Simulation summary

With r2SCAN meta-GGA, we obtain for Fe2Cu4SiGeS8 (Pm) a unit cell volume of 290.8 Å³ and a number of formula units Z of 1.

Calculations on Cu2ZnSiS4 (Pmn21) with HSE06 hybrid DFT yield a unit cell volume (16 atoms) of 293.3 Å³.

With GGA-PBEsol, we obtain for CaPd2Sn (Pna21) a conventional cell volume (16 atoms) of 329.1 Å³.

Calculations on TiMo3C4 (Cmmm) with MACE-MPA-0 (machine-learned potential) yield a unit cell volume (Z = 2) of 165.3 Å³.

With DFT-LDA, we obtain for CuAuZnGeS4 (I-4) a unit cell volume of 305.2 Å³ and a number of atoms in the cell of 16.

With GGA-PBEsol, we obtain for AlScSe3 (P63/mmc) a volume of the unit cell of 233.5 Å³ and a number of formula units Z of 2.

With GGA-PBEsol, we obtain for Al2InSb2As (P3m1) a cell volume V (Z = 1) of 173.4 Å³.

Calculations on alpha-PbO (P4/nmm) with DFT-LDA yield a unit cell volume of 75.17 Å³, a number of atoms in the cell of 4 and a volume per atom of 18.79 Å³.